According to rev-vdW-DF2, SnGeSSe (Pm) has a volume of the conventional unit cell of 388.0 Å³, a number of atoms in the cell of 16 and a volume per atom of 24.25 Å³. At the r²SCAN level, Ni2Cu4C (P-3m1) shows a volume of the unit cell (14 atoms) of 147.3 Å³. At the MEAM (force field) level, FePt2 (I4/mmm) shows a unit cell volume (6 atoms) of 83.86 Å³. At the PBEsol level, ZrNb9 (P4/mmm) shows a unit-cell volume (10 atoms) of 178.9 Å³. According to PBE, Ni4H3 (Pm-3m) has a unit cell volume (Z = 1) of 49.77 Å³. At the HSE06 level, CdSe (Fm-3m) shows a volume of the conventional unit cell (Z = 4) of 183.9 Å³. At the SevenNet-0 (machine-learned potential) level, CoNi3Si8 (R-3m) shows a unit cell volume (hexagonal axes) of 476.9 Å³, a number of formula units Z of 3 and a volume per atom of 13.25 Å³. At the r²SCAN level, CsSbTe2 (R3m) shows a unit-cell volume (hexagonal axes) of 479.1 Å³ and a number of atoms in the cell of 12. According to r²SCAN, LiTaO3 (Pnma) has a cell volume (Z = 4) of 202.8 Å³. According to PBE, CdZn2O3 (P3m1) has a cell volume V (6 atoms) of 82.94 Å³ and a volume per atom of 13.82 Å³. According to N12, MgScGa (P63/mmc) has a volume of the conventional unit cell of 111.7 Å³, a number of formula units Z of 2 and a volume per atom of 18.61 Å³. According to MACE-MPA-0 (machine-learned potential), InAlGa2As2Sb2 (Pm) has a cell volume V of 225.2 Å³ and a number of formula units Z of 1. According to MACE-MPA-0 (machine-learned potential), YNbO4 (P2/c) has a conventional cell volume of 152.8 Å³, a number of atoms in the cell of 12 and a volume per atom of 12.73 Å³. At the r²SCAN level, TlCuSnS3 (Cmcm) shows a volume of the unit cell of 530.4 Å³ and a number of formula units Z of 4. At the r²SCAN level, CaPdO3 (P6_3mc) shows a cell volume of 134.3 Å³, a number of formula units Z of 2 and a volume per atom of 13.43 Å³. At the r²SCAN level, Li3Sc(BO3)2 (P312) shows a conventional cell volume of 115.0 Å³ and a number of formula units Z of 1. According to r2SCAN+SOC, AgCu (R-3m) has a cell volume V (hexagonal axes, Z = 3) of 87.15 Å³. At the r2SCAN+D3(BJ) level, LaBrI2 (Cmcm) shows a cell volume of 597.4 Å³ and a number of formula units Z of 4. At the r²SCAN level, Cs3TlCl6 (F-43m) shows a unit-cell volume of 2983 Å³, a number of formula units Z of 8 and a volume per atom of 37.29 Å³. At the PBE+U level, Co2BiNO6 (Cmcm) shows a conventional cell volume (Z = 4) of 478.8 Å³. At the r²SCAN level, LaMg4Ag5 (P4/mmm) shows a cell volume of 196.9 Å³ and a number of atoms in the cell of 10. At the r2SCAN+D3(BJ)-ATM level, Ti3RuCu4 (P4/mmm) shows a cell volume of 106.5 Å³ and a number of atoms in the cell of 8. At the r2SCAN+rVV10 level, Si3B2C3S2 (P3m1) shows a cell volume V of 118.2 Å³, a number of formula units Z of 1 and a volume per atom of 11.82 Å³. At the PBE level, spinel magnesium gallate shows a volume of the unit cell (56 atoms) of 614.4 Å³.